Computed values

1. UFeS3 (Cmcm), +2.4% uniaxial strain along [001]: DFT (r2SCAN) (remark: doubtful: it relaxed to a cell whose proportions differ from the given one's by over 8%) density of states within about 0.2 eV of the Fermi level 0.183 states/eV per atom, spin polarisation near the Fermi level 40.93 %, largest spin moment on one atom 3.439 μB, energy relative to the unstrained cell 2.225 meV/atom, uniaxial stress, positive in tension 2.467 GPa
2. LaYBi₂ (P4/mmm): hybrid DFT (HSE06) density of states within about 0.2 eV of the Fermi level 0.081 states/eV per atom
3. BaIrNiCu (R3m), +1.6% biaxial strain in the (0001) plane, other dimensions held: DFT (LDA) density of states within about 0.2 eV of the Fermi level 0.828 states/eV per atom, mean Fermi velocity 2.112 10⁵ m/s, energy relative to the unstrained cell 10.50 meV/atom, mean in-plane stress, positive in tension 5.145 GPa
4. V (vanadium) (Im3̄m), started as bcc: SCAN density of states within about 0.2 eV of the Fermi level 1.728 states/eV per atom, mean Fermi velocity 4.084 10⁵ m/s
5. Zr₆AgIn (Pm3̄): vdW-DF-cx density of states within about 0.2 eV of the Fermi level 0.914 states/eV per atom
6. ordered Ba₀.₅Ca₀.₅Au (Fm3̄m): DFT (LDA) density of states within about 0.2 eV of the Fermi level 0.601 states/eV per atom, mean Fermi velocity 5.912 10⁵ m/s, shear modulus (Hill average) 21.33 GPa, Young's modulus (Hill average) 56.91 GPa, elastic constant C11 83.35 GPa, elastic constant C12 44.13 GPa
7. K₂Pd (P6/mmm): WC density of states within about 0.2 eV of the Fermi level 0.315 states/eV per atom, mean Fermi velocity 6.999 10⁵ m/s
8. RuGe (R3̄m), on the lattice of PtGe: DFT (PBEsol) density of states within about 0.2 eV of the Fermi level 1.290 states/eV per atom, mean Fermi velocity 2.714 10⁵ m/s, Drude plasma energy (mean over directions) 4.823 eV, Drude plasma energy (in the basal plane) 4.988 eV, Drude plasma energy (along c) 4.475 eV, resistivity times mean free path, ρλ (mean over directions) 7.575 10⁻¹⁶ Ω m²